Calculated properties

Q: What does r2SCAN give for the Ir 4f core level of Ir5Sn7 in I4mm (reference: iridium, in space group 225)?
A: The Fermi-level-referenced binding energy (BE) is 59.93 eV, the ΔBE is -0.87 eV, the core-level shift excluding final-state screening is -1.15 eV and the final-state contribution to the core-level shift is 0.28 eV.

Q: What does r2SCAN give for the O 1s core level of rutile NbO2 in P42/mnm (reference: IrO2, in space group 136)?
A: The Fermi-level-referenced binding energy (BE) is 530.44 eV, the ΔBE is 0.44 eV, the core-level shift excluding final-state screening is -0.09 eV and the final-state contribution to the core-level shift is 0.53 eV.

Q: What does r2SCAN give for the Hf(4f) photoemission peak of Hf₅Si₄ in P4₁2₁2 (reference: hafnium, in space group 194)?
A: The Fermi-level-referenced binding energy (BE) is 13.87 eV, the ΔBE is -0.33 eV, the core-level shift excluding final-state screening is -0.44 eV and the final-state contribution to the core-level shift is 0.11 eV.

Task: estimate the r2SCAN result for the Ti(2p) photoemission peak of TiMo₃N₄ in Pm3̄m (reference: titanium, in space group 194).
Answer: Fermi-level-referenced binding energy (BE) 454.88 eV, ΔBE 1.08 eV, core-level shift excluding final-state screening 1.34 eV and final-state contribution to the core-level shift -0.26 eV

Task: estimate the r2SCAN result for the Pt 4f core level of orthorhombic PtSi in Pnma (reference: platinum, in space group 225).
Answer: Fermi-level-referenced binding energy (BE) 73.08 eV, ΔBE 2.01 eV, core-level shift excluding final-state screening 1.33 eV and final-state contribution to the core-level shift 0.69 eV

Task: estimate the r2SCAN result for the Mo(3d) photoemission peak of AgMo₆Te₆ in C2/m (reference: molybdenum, in space group 229).
Answer: Fermi-level-referenced binding energy (BE) 227.38 eV, ΔBE -0.52 eV, core-level shift excluding final-state screening -0.52 eV and final-state contribution to the core-level shift 0.00 eV

Q: What does r2SCAN give for the Mo(3d) photoemission peak of MoRu₃ in P6̄m2 (reference: molybdenum, in space group 229)?
A: The Fermi-level-referenced binding energy (BE) is 227.25 eV, the ΔBE is -0.65 eV, the core-level shift excluding final-state screening is -0.55 eV and the final-state contribution to the core-level shift is -0.11 eV.

Q: What does r2SCAN give for the Fe(2p) photoemission peak of MnFeAl₁₂ in Amm2 (reference: LaFePO, in space group 129)?
A: The Fermi-level-referenced binding energy (BE) is 706.97 eV, the ΔBE is 0.17 eV, the core-level shift excluding final-state screening is 0.09 eV and the final-state contribution to the core-level shift is 0.08 eV.